Computed values

Within PET-OMAD-S (machine-learned potential), the Pd-Cd compound Pd3Cd (Pmm2, #25) is found to have a volume of 15.5 Å³/atom.